Task: estimate the r²SCAN result for Ir3Te2Se6 [R-3].
Answer: magnetic moment 0.00 μB per formula unit

Q: What does r²SCAN+U+rVV10 give for VO2(M1) [P21/c] (remark: the magnetic order is undecided)?
A: The total spin moment per formula unit is 1.00 μB.

Q: What does r²SCAN+U give for LiFePdF6 [P-421m]?
A: The total spin moment per formula unit is 0.00 μB.

Q: What does PBE+U give for Al₂O₁₂P₃V [C2] (remark: another spin order may be lower)?
A: The net magnetic moment is 2.00 μB per formula unit.

Q: What does PW91 give for tetragonal O₃RuSr [I4/mcm]?
A: The magnetic moment is 1.62 μB/formula unit.

Q: What does r²SCAN give for the cobalt copper germanide CoCu₄Ge [P2₁/m]?
A: The magnetic moment is 0.00 μB/formula unit.

Task: estimate the r²SCAN0 result for the francium sodium lanthanum chloride Fr₂NaLaCl₆ [R3].
Answer: magnetic moment 0.00 μB per formula unit

Q: What does r²SCAN give for the calcium lead germanide CaPbGe [Cmcm]?
A: The net magnetic moment is 0.00 μB/formula unit.

Q: What does r²SCAN+rVV10 give for the potassium iodide KI₃ [Cmcm]?
A: The total spin moment is 0.00 μB/formula unit.

Task: estimate the r²SCAN result for C₂EuNaO₆ [R3̄] (remark: the magnetic order is undecided).
Answer: magnetic moment 6.0 μB/formula unit

Q: What does r²SCAN+rVV10 give for RbLi2Bi [Fm-3m]?
A: The magnetic moment per formula unit is 0.00 μB.

Q: What does r²SCAN+U give for V2OF2 [P-3m1]?
A: The total magnetic moment is 0.00 μB per formula unit.

Task: estimate the rMGGAC result for WV3C2N2 [P-6m2] (remark: doubtful: the run may have ended in a false, metastable or unconverged electronic or spin state; another spin order may be lower).
Answer: net moment 1.01 μB/formula unit

Task: estimate the optB86b-vdW result for B₂SSe [P3m1].
Answer: magnetic moment 0.00 μB per formula unit

Task: estimate the WC result for RuCoPtNi [P4mm] (remark: doubtful; another spin order may be lower).
Answer: magnetic moment 1.15 μB per formula unit

Q: What does PBE give for Os3Al3Si4 [Im-3m]?
A: The total magnetic moment per formula unit is 0.00 μB.

Task: estimate the r²SCAN result for Ti6Fe7Zn5 [P-3m1].
Answer: magnetic moment 8.56 μB per formula unit

Q: What does r²SCAN give for intermetallic Fe₃Ga₂ [R3̄m]?
A: The total magnetic moment is 6.53 μB per formula unit.

Task: estimate the r²SCAN result for the vanadium nickel silicide VNiSi₂ [Immm].
Answer: magnetic moment 0.00 μB/formula unit

Q: What does r²SCAN+rVV10 give for NaAg3Ti2Se6 [P31m]?
A: The total spin moment is 0.00 μB/formula unit.

Q: What does PBEsol give for the lead beryllium oxide Pb₂Be₄O₇ [P6₃mc]?
A: The net magnetic moment is 0.00 μB per formula unit.

Q: What does LDA give for FePt2Ni [P4/mmm]?
A: The magnetic moment is 4.42 μB per formula unit.

Task: estimate the r²SCAN+rVV10 result for BaS₄SiZn [I222].
Answer: magnetic moment 0.00 μB per formula unit

Task: estimate the r²SCAN result for TmCrGe [I4/mmm] (remark: 4f moments left out).
Answer: total spin moment per formula unit 0.00 μB

Q: What does PBE give for intermetallic Th₃Ni₃Bi₄ [I4̄3d]?
A: The total magnetic moment is 0.00 μB per formula unit.

Task: estimate the HSE06+D3 result for the barium sulfide BaS₂ [P6₃/mmc].
Answer: total magnetic moment per formula unit 0.00 μB

Q: What does PBEsol give for antiperovskite Cr₃GaN [Pm3̄m]?
A: The total spin moment is 0.00 μB/formula unit.

Task: estimate the PBE+U result for intermetallic Gd₃Pt₈Sn₃ [Pnnm] (remark: another spin order may be lower).
Answer: net magnetic moment 21.6 μB per formula unit

Task: estimate the r²SCAN+rVV10 result for F₂IrO₂ [P2₁/c].
Answer: total magnetic moment 0.00 μB/formula unit

Q: What does r²SCAN+U give for LiO₄SiV [Pnma] (remark: the magnetic order is undecided)?
A: The total magnetic moment per formula unit is 2.00 μB.

Q: What does r²SCAN+rVV10 give for Ca2BN2(N3) [C2/m]?
A: The magnetic moment is 0.00 μB/formula unit.

Q: What does r²SCAN give for GeNb3O3Br8F [P1]?
A: The magnetic moment is 0.00 μB per formula unit.